Calculated properties

monoclinic GaCuBr4 (C2) / r2SCANh / volume of the unit cell (Z = 2) 358.7 Å³ / volume per atom 29.89 Å³
SrLaAu2Sn2 (C2/m) / DFT-r2SCAN (remark: doubtful: it relaxed to a cell whose proportions differ from the given one's by over 8%) / volume of the unit cell (Z = 2) 333.7 Å³
Bi2Sc3Zr3N4 (Pnnm) / DFT-r2SCAN / volume of the unit cell (Z = 2) 377.3 Å³
tetragonal Sn2YIn (P4/mmm) / SCAN / volume of the unit cell 100.4 Å³ / number of atoms in the cell 4